Computed values

| Formula | Space group | Theory | Result |
|---|---|---|---|
| Zr4TiSiSb2 | I4/mcm | DFT-PBEsol | unit cell volume 627.5 Å³; number of formula units Z 4 |
| triclinic CaLa(O$_{2}$)$_{2}$F | P1 | DFT-r2SCAN | volume of the unit cell (Z = 1) 91.98 Å³; volume per atom 13.14 Å³ |
| Sn2SeS | Pmn21 | DFT-r2SCAN | volume of the conventional unit cell 215.7 Å³; number of formula units Z 2; volume per atom 26.96 Å³ |
| tetragonal magnesium molybdate (MgMoO$_{4}$) | P4/nbm | DFT-r2SCAN | cell volume V 127.9 Å³; number of atoms in the cell 12 |
| hexagonal BaBrI | P$\bar{6}$2m | PET-OMat-S+D3(BJ) (machine-learned potential) | conventional cell volume (9 atoms) 331.6 Å³; volume per atom 36.84 Å³ |
| trigonal Pd$_{2}$AuSbSn | P3m1 | DFT-r2SCAN | volume of the conventional unit cell (5 atoms) 99.13 Å³ |
| cubic Ti$_{12}$Fe$_{12}$N$_{5}$ | F$\bar{4}$3m | DFT-r2SCAN | volume of the unit cell 1404 Å³; number of atoms in the cell 116 |
| Sc3Cu2Hg | P4/mmm | DFT-r2SCAN | volume of the conventional unit cell 110.5 Å³; number of formula units Z 1 |